PBEsol+D3(BJ) run on triclinic Cu2HPS4 in P1 (remark: doubtful: it includes the strain energy of another functional's geometry) finished: formation energy = -0.33 eV per atom
r2SCAN run on Zr2Ir in Pnma finished: formation energy = -0.77 eV per atom